Formula & Space group & Case & Method & Remark & Result \\
\hline
tetragonal NbKRb$_{2}$OF$_{5}$ & #107 & - & r2SCAN meta-GGA & - & mean Bader basin volume (Rb) 27.8 Å³; mean Bader basin volume (K) 17.8 Å³; mean Bader basin volume (Nb) 10.9 Å³; mean Bader basin volume (O) 19.0 Å³; mean Bader basin volume (F) 16.8 Å³ \\
monoclinic Gd$_{4}$Si$_{3}$S$_{12}$ & #14 & - & r2SCAN meta-GGA & - & Curie Weiss temperature 0.17 K \\
C5H15NO7P2 & P-1 & - & HSE06 hybrid DFT & - & calculated band gap 7.78 eV \\
Fe4Pt5Cu & P4/mmm & - & r²SCAN + spin-orbit coupling & - & orbital moments (spins along c, Cu) -0.001 μB \\
monoclinic Zn$_{3}$Au$_{2}$Ca$_{2}$ & #12 & - & r2SCAN meta-GGA & - & interband ε2 (0.5 eV) 82; interband ε2 (0.75 eV) 66; interband ε2 (1 eV) 49; interband ε2 (1.25 eV) 31; interband ε2 (1.5 eV) 17; interband ε2 (2 eV) 13 \\
rhombohedral YOF(0001) deposited on trigonal BaMg$_{2}$Bi$_{2}$(0001) & - & - & r²SCAN+rVV10 & - & work of separation 0.39 J/m²; shortest distance across 2.04 Å; interface dipole -1.17 eV \\
MgPbP2 & I-42d & +2.4% uniaxial strain along [001] & PBEsol+D3 & - & calculated band gap 0.37 eV \\
BaIr & R-3m & - & AM05 & doubtful & net moment 0.00 μB/atom \\